First-principles data

HSE gives Li on Hg's site in HgCdSeS [R3m] a charge-state transition level (0/1-) referenced to the VBM of 0.03 eV and a charge-state transition level (0/1-) under the CBM of 0.66 eV.
PBE0 gives a Zr–vacancy defect pair (ZrSi–VSi) in α-quartz silica (remark: Zr_Si–v_Si can rearrange into a lower defect) a charge-state transition level (0/1-) referenced to the VBM of 2.95 eV.
HSE gives a Cr substitutional on Sc (CrSc) in Au3ScO6 [P-1] a charge-state transition level (1+/0) referenced to the VBM of 0.33 eV and a charge-state transition level (1+/0) under the CBM of 2.21 eV.
r²SCAN with HSE06 band edges predicts that a K substitutional on Ba (KBa) in clinobarylite (BaBe2Si2O7) (remark: further charges may be stable) has a charge-state transition level (0/1-) referenced to the VBM of 1.62 eV and a charge-state transition level (0/1-) under the CBM of 6.01 eV.